Calculated properties

Calculations on CaScPu2O8 (space group Pmmn) with HSE06 hybrid DFT yield a calculated E_g of 2.64 eV.